DFT results

When rhombohedral LiSr₃NbO₆ in R3̄c is calculated with r²SCAN, the hole–LO-phonon Fröhlich coupling αh is 5.78 and the mean energy of the longitudinal polar phonons is 64 meV.

We ran r2SCAN+rVV10 and r2SCAN on monoclinic Sr₂P₂Se₆ in P2₁/c and found that its hole–LO-phonon Fröhlich coupling αh is 1.96, its hole polaron binding energy is 39 meV, its effective mass of the hole polaron is 1.8 m₀ and its mean energy of the longitudinal polar phonons is 20 meV.